r²SCAN run on In4TlIBr4 (Imm2, #44) finished: formation energy from the elements = -0.81 eV atom⁻¹
r²SCAN run on Eu7H12Cl2 (P-6, #174) finished: formation energy from the elements = -1.00 eV atom⁻¹
SCAN run on MoB4 (P63/mmc, #194) finished: formation energy from the elements = -0.22 eV atom⁻¹
HSE06 run on BaAuZn2 (R-3m) finished: formation energy from the elements = -0.39 eV atom⁻¹
r²SCAN+rVV10 run on InPt2Se3 (P-3m1, #164) finished: formation energy from the elements = -0.51 eV atom⁻¹
r²SCAN run on Zn2Rh3Lu3Mg (Amm2, #38) finished: formation energy from the elements = -0.73 eV atom⁻¹
HSE06+D3 run on Sc2TeS2 (P-3m1, #164) finished: formation energy from the elements = -1.87 eV atom⁻¹
r²SCAN run on CuGe (Imma) finished: formation energy from the elements = 0.13 eV atom⁻¹